First-principles data

r2SCAN+rVV10 gives GaS2 (P-1) (absolute temperature 600 K) a lattice thermal conductivity of 2.9 W/m·K, a lattice thermal conductivity κ_l in the absence of isotopic disorder of 3.0 W/m·K, a lattice thermal conductivity at a grain size of 100 nm of 2.4 W/m·K, a lattice thermal diffusivity α_L of 1.6 mm²/s, a C_V/V of 1.81 MJ/(m³ K) and an anharmonic linewidth/frequency (heat-capacity-weighted, %) of 4.9.
r2SCAN+rVV10 predicts that C13H14BrNO (P-1) has a main component V_zz of the EFG tensor at O of -14.9 ×10²¹ V/m², an EFG asymmetry (O) of 0.33, an abs(C_Q) for O of 9.23 MHz, a maximum oxygen nuclear quadrupole resonance (NQR) frequency of 2.71 MHz, a main component V_zz of the EFG tensor at N of -5.52 ×10²¹ V/m² and an EFG asymmetry (N) of 0.61.
GGA-PBEsol predicts that SrPbHf2O6 (Imm2) (under uniaxial strain of -1% in the [001] direction) has a volume of 14 Å³/atom.
r²SCAN gives GaAl2P3 (Cc) (at 600 K) a 100 × F_cubic/F_harmonic at classical thermal displacements of 22 and a percent of heat-carrying phonon scattering due to four-phonon processes of 10.
r2SCAN+rVV10 gives a-Hf0.61Nb0.39O2.2 (remark: a learned potential made the glass) a high-frequency dielectric constant of 4.43 and a zero-frequency dielectric constant of 19.7.
MACE-MPA-0 (machine-learned potential) gives MnFe4Pt3 (Pmm2) (remark: not the ground state; without LO-TO splitting) a highest-frequency Γ mode without LO–TO splitting of 237 cm^-1.
GGA-PBEsol predicts that a neutral Na-on-Sn antisite in Na2CdSnO4 (P2/m) (32-atom simulation cell, with respect to the elemental phases) has an E_f of 5.1 eV.
MS-PBEl gives In7P2AsSb4 (R3m) a calculated band gap of 0.0 eV.
r2SCAN + spin-orbit coupling gives ordered Hf0.5Zr0.5O2 (I41md) a valence-band spin splitting of 2 meV and a conduction band spin-splitting energy of 0.00 meV.
r²SCAN gives CaAlGeH (P63mc) a formation enthalpy of -0.6 eV per atom.
r²SCAN gives Pd12CuZn3 (P4/mmm) a Pd 4d PDOS at E_F (states/eV/Pd atom) of 1.13, a Cu 3d PDOS at E_F (states/eV/Cu atom) of 0.15 and a Zn 3d PDOS at E_F (states/eV/Zn atom) of 0.013.
PET-MAD-S 1.6+D3(BJ) (machine-learned potential) predicts that Mg2Al2S2Se3 (P-3m1) has a volume of 22 Å³/atom.
r²SCAN predicts that Hf9InSn2 (P4/mmm) has a formation enthalpy of -0.2 eV per atom.
HSE06 + spin-orbit coupling gives electrons in GeBr2F10 (P21/c) a S (900 K, doping 1e+18 cm⁻³) of -721 μV K⁻¹, a S (900 K, doping 1e+19 cm⁻³) of -523 μV K⁻¹, a S (900 K, doping 1e+20 cm⁻³) of -326 μV K⁻¹ and a S (900 K, doping 1e+21 cm⁻³) of -138 μV K⁻¹.
r2SCAN with HSE06 band edges gives substitutional N on the O site in hafnium pyroarsenate (P21/c) (site 4e, (x, y, z) = (0.46, 0.07, 0.36), μ limit with the lowest defect E_form) (remark: further charges may be stable) a defect formation energy at mid-gap of 4.30 eV.
HSE gives tetragonal CdGeAs2(100) on tetragonal InGaAs2(001) [zincblende (100)], fit 3 (remark: not checked against measurements) a barrier height for holes going from the film to the substrate of 0.02 eV and a barrier height for electrons going from the substrate to the film of -0.11 eV.
r²SCAN gives CuZnFe2S4 (I-42m) an incompressibility of 78 GPa.
r²SCAN gives Ba2AcRhO6 (C2/m) a volume of 16 Å³/atom.
r2SCAN+rVV10 with HSE06 band edges predicts that substitutional Ag on the Cd site in wurtzite cadmium telluride has a (−1/0) CTL above the VBM of 0.13 eV and a (−1/0) CTL below the CBM of 1.48 eV. When CdTe (F-43m) is measured, the defect level above the valence band is 108 meV (for Ag, acceptor).
HSEsol predicts that Ag40SnSi7O32 (Cm) has a magnetization M of 0.0 μB per atom.
r2SCAN shifted to the HSE06 gap gives BaNdZn3GaO7 (P63mc) an ordinary refractive index at 589 nm of 1.91 and a n_c(589 nm) of 1.92.
r2SCAN+rVV10 shifted to the HSE06 gap predicts that Ba2AcPaAs4 (P2/m) has a refractive index n (λ → ∞) of 3.47, an ε_∞ of 12.1, a refractive index at a wavelength of 589 nm of 3.30, a birefringence in the long-wavelength limit of 0.232, a refractive-index anisotropy at 589 nm of 0.299 and a photon energy at which the direct absorption coefficient reaches 1 μm⁻¹ of 0.85 eV.
r²SCAN predicts that Hf5Ge2Sb2 (Cmce) has a formation enthalpy of -0.7 eV per atom.
GGA-PBEsol gives VTa2W3 (P4/mmm) (lattice fixed to that of TiTa2W3) a bulk resistivity at room temperature of 8 μΩ·cm.
r2SCAN + spin-orbit coupling gives Sr4Sn3O10 (I4/mmm) a valence-band spin splitting of 0.00 meV, a k-linear spin-splitting coefficient of the valence band of 0.00 eV Å, a conduction band spin-splitting energy of 0.00 meV and a linear spin-splitting coefficient of the conduction band of 0.00 eV Å.
HSE06 + spin-orbit coupling predicts that Bi3InO7 (C2221) has an intrinsic a-axis thermopower at room temperature of -504 μV K⁻¹, an intrinsic a-axis thermopower at 600 K of -203 μV K⁻¹, an intrinsic a-axis thermopower at 900 K of -117 μV K⁻¹, a Seebeck coefficient S_b of the undoped material at room temperature of -33 μV K⁻¹, a Seebeck coefficient S_b of the undoped material at 600 K of -137 μV K⁻¹ and a Seebeck coefficient S_b of the undoped material at 900 K of -128 μV K⁻¹.
r²SCAN predicts that lithium thioindate (P3m1) has a magnetization M of 0.0 μB per atom.
r²SCAN gives the (11-21) surface of ErPtIn (P-62m) (ending in PtIn over Er and, on the other side, ending in 2 Pt over 2 Er) an average surface energy of the two slab faces of 1.20 J/m^2 and a mean tensile surface stress averaged over in-plane directions of 1.4 N/m.
r²SCAN predicts that CuAlGeS4 (I-4) (remark: signs depend on the cell's orientation) has an electronic part of the linear electro-optic coefficient r63 of -1.02 pm/V, an electronic part of the linear electro-optic coefficient r41 of -1.10 pm/V, an electronic part of the linear electro-optic coefficient r13 of -1.07 pm/V and an electronic part of the linear electro-optic coefficient r51 of -1.16 pm/V.
HSE gives substitutional Ca on the Zr site complexed with substitutional C on the O site in baddeleyite (zirconia) (remark: the host may rearrange around C_O–Ca_Zr(+2)) a total spin moment for q = +2 of 0 μ_B.
r²SCAN predicts that Zr2Mn2Si2C (C2/m) has an abs(C_Q) for Mn of 27.7 MHz, a maximum manganese nuclear quadrupole resonance (NQR) frequency of 7.70 MHz, a main component V_zz of the EFG tensor at Si of 2.76 ×10²¹ V/m², an EFG asymmetry (Si) of 0.46, a main component V_zz of the EFG tensor at C of -2.47 ×10²¹ V/m² and an EFG asymmetry (C) of 0.38.
r²SCAN gives NbCo8 (I4/mmm) a volume of 11 Å³/atom.